* cubic TiPdPb in F-43m, #216: DFT-LDA cell volume V 234.2 Å³, number of formula units Z 4, volume per atom 19.52 Å³
* B2AsN in R3m: rSCAN unit-cell volume (hexagonal axes) 233.9 Å³, number of formula units Z 6
* Ba6Pt2Zn in P-31m: r2SCAN meta-GGA unit cell volume (Z = 1) 421.8 Å³
* graphite (carbon) in P63/mmc, #194: DFT-LDA volume of the unit cell (4 atoms) 34.14 Å³
* tetragonal NbRuN in P4/nmm, #129: r2SCAN+rVV10 cell volume V (Z = 2) 72.73 Å³
* monoclinic LiAgCuSe2 in C2/m, #12: DFT (PBE) conventional cell volume 232.6 Å³, number of formula units Z 2
* trigonal SrCdZnAs2 in P3m1, #156: PET-OMAD-S (machine-learned potential) unit cell volume 117.8 Å³, number of formula units Z 1
* triclinic Ag2Zn3SiAs4 in P-1, #2: r2SCAN meta-GGA unit cell volume (Z = 4) 824.0 Å³
* tetragonal Fe3Co2Ni3 in P-4m2, #115: EAM (force field) cell volume V 89.84 Å³, number of formula units Z 1
* orthorhombic Ba2BiVO6 in Cmc21, #36: r2SCAN meta-GGA volume of the unit cell 754.0 Å³, number of atoms in the cell 40
* Ba2LaYSnOS2 in P4/nmm: r2SCAN+rVV10 unit cell volume (16 atoms) 453.4 Å³, volume per atom 28.34 Å³
* rhombohedral In2Ga2S3Se in R3m, #160: HSE06+D3(BJ) volume of the conventional unit cell (hexagonal axes) 571.3 Å³, number of formula units Z 3